DFT results

With r2SCAN, we obtain for PbPdF₅ (space group No. 15) a ΔE to next VB (same spin) of 0.45 eV.